First-principles data

1. orthorhombic LiSr$_2$InGe$_2$ (space group Pnma): DFT-HSE06 calculated band gap 0.07 eV
2. V3Ru5 (space group Pbam), (100) surface, 5.2 Å film: DFT-r2SCAN calculated band gap 0.00 eV
3. RaHCl (space group P4/nmm): r²SCAN+rVV10 calculated band gap 3.86 eV
4. tetragonal Rb$_2$NbSCl$_5$ (space group I4mm): DFT-HSE06 calculated band gap 2.89 eV
5. orthorhombic TiTaMo$_4$ (space group Cmmm): DFT-HSE06 calculated band gap 0.00 eV
6. orthorhombic BiSeI (space group Pnma), on the r2SCAN+rVV10 structure: G₀W₀@PBE calculated band gap 2.16 eV [experiment: band gap 1.32 eV (SbSI type)]
7. monoclinic H$_4$B$_2$O$_4$ (space group P2$_1$/c): DFT-HSE06 calculated band gap 6.44 eV
8. CdCoSnO4 (space group Imma): DFT-HSE06 calculated band gap 1.85 eV
9. monoclinic KEu(CO$_3$)$_2$ (space group C2/c): DFT-HSE06 calculated band gap 2.73 eV
10. tetragonal Rb$_2$MgCdAs$_2$ (space group P$\bar{4}$m2), on the lattice of K2MgCdAs2: HSEsol calculated band gap 1.29 eV
11. AgSnSb (space group F-43m), +2.25% uniaxial strain along [001], other dimensions held: DFT-HSE06 calculated band gap 0.00 eV
12. monoclinic Ba$_2$AlSiP (space group P2$_1$/m): DFT-HSE06 calculated band gap 0.64 eV
13. triclinic C$_6$H$_{12}$Te$_2$ (space group P$\bar{1}$): GW (G₀W₀@r²SCAN) calculated band gap 2.78 eV
14. trigonal CsSc(SeO$_4$)$_2$ (space group P$\bar{3}$): r²SCAN+rVV10 calculated band gap 4.85 eV
15. TiBr2 (space group P-3m1): BLYP (remark: it relaxed far from the starting structure) calculated band gap 0.35 eV
16. HgMoO4 (space group C2/c): r²SCANh calculated band gap 3.35 eV